DFT results

[rev-vdW-DF2] gadolinium manganese oxide GdMnO3 (Pnma, orthorhombic): conventional cell volume (20 atoms) = 228.2 Å³
[GGA-PBEsol] Na3 O4 Sb1 (P4_122, tetragonal): cell volume V (Z = 4) = 393.0 Å³
[r²SCAN] intermetallic BaMgTl (P6_3/mmc, hexagonal): volume of the unit cell = 413.0 Å³, number of formula units Z = 4, volume per atom = 34.42 Å³
[MACE-MPA-0 (machine-learned potential)] magnesium platinum gallium silicide Mg4Pt2GaSi (P-6m2, hexagonal): conventional cell volume = 139.2 Å³, number of atoms in the cell = 8
[r²SCAN] intermetallic La7Pt3 (P6_3mc, hexagonal): unit cell volume (20 atoms) = 613.6 Å³
[SOGGA] barium ruthenium silver carbide Ba2RuAgC (P4/mmm, tetragonal): volume of the unit cell = 125.4 Å³, number of formula units Z = 1
[GGA-PBE] Ge2 Pb1 Si1 (P2, monoclinic): unit cell volume = 90.30 Å³, number of atoms in the cell = 4
[GGA-PBEsol] cesium copper antimonide Cs5CuSb2 (R-3m, rhombohedral): unit-cell volume (hexagonal axes) = 1016 Å³, number of formula units Z = 3
[r2SCAN+rVV10] sodium strontium yttrium bromide NaSrYBr6 (P-31c, trigonal): cell volume V (18 atoms) = 600.3 Å³
[r2SCAN+rVV10] zinc chromium oxide ZnCrO4 (Cmcm, orthorhombic): unit cell volume = 280.8 Å³, number of formula units Z = 4, volume per atom = 11.70 Å³
[HSEsol] zirconium platinum silicide ZrPtSi2 (Cmcm, orthorhombic): unit-cell volume = 255.9 Å³, number of atoms in the cell = 16
[r2SCAN+rVV10] RbGdHgS3 (Cmcm): unit cell volume = 646.6 Å³, number of formula units Z = 4